Formula	Space group	Theory	Result
antifluorite Mg2Ge	Fm-3m	HSE06	unit-cell volume (12 atoms) 260.0 Å³
NiAu17In9Sn9	P31m	r2SCAN	unit cell volume 798.1 Å³; number of formula units Z 1
Sr2BaCd	P4mm	SevenNet-0 (machine-learned potential)	volume of the unit cell (4 atoms) 185.6 Å³
NiAg2In	P3m1	r2SCAN	cell volume V (Z = 1) 67.90 Å³
PdSn4	Ccce	PET-OMat-S (machine-learned potential)	unit cell volume (20 atoms) 498.0 Å³
NaV2O4	P2_1/m	r2SCAN	cell volume V 165.3 Å³; number of formula units Z 2
(COS)(CO2)7	P1	r²SCAN+rVV10	unit cell volume 352.3 Å³; number of atoms in the cell 24
NaRe2O6	Fm-3m	r2SCAN	unit-cell volume 436.0 Å³; number of atoms in the cell 36
MgGa2Te2Se2	P1	r2SCAN	cell volume (Z = 1) 204.0 Å³; volume per atom 29.14 Å³
Ti2PdAu	Fm-3m	WC	unit cell volume (Z = 4) 258.2 Å³
CaInF6	Fm-3m	r2SCAN	volume of the conventional unit cell 641.9 Å³; number of atoms in the cell 32
Ra4TeSeF4	Cmmm	PBEsol	cell volume 538.4 Å³; number of formula units Z 2